{"compound": "Cd2 Mg1 Se1 Te2", "space_group": "Imm2", "method": "DFT-r2SCAN", "conventional cell volume (12 atoms) [Å³]": 387.3}
{"compound": "Al4 Rh5 Sc1", "space_group": "P4/mmm", "method": "DFT-r2SCAN", "conventional cell volume (10 atoms) [Å³]": 138.5, "volume per atom [Å³]": 13.85}
{"compound": "Ga16 Nb1 Zr31", "space_group": "Fmm2", "method": "DFT-r2SCAN", "conventional cell volume [Å³]": 3886, "number of atoms in the cell": 192}
{"compound": "O1 Ta1", "space_group": "Pm-3m", "method": "PET-OMAD-S (machine-learned potential)", "conventional cell volume [Å³]": 73.41, "number of formula units Z": 3}
{"compound": "NiZnAl2", "space_group": "Fm-3m", "method": "DFT-r2SCAN", "conventional cell volume [Å³]": 208.8, "number of formula units Z": 4}
{"compound": "Mo2WAl", "space_group": "Imm2", "method": "DFT-PBE", "conventional cell volume [Å³]": 125.1, "number of formula units Z": 2, "volume per atom [Å³]": 15.64}
{"compound": "Sc2InF7", "space_group": "Cmmm", "method": "DFT-r2SCAN", "conventional cell volume (Z = 2) [Å³]": 285.9}
{"compound": "ordered Ta0.25Nb0.75B", "space_group": "Cm", "method": "DFT-r2SCAN", "conventional cell volume (16 atoms) [Å³]": 181.9}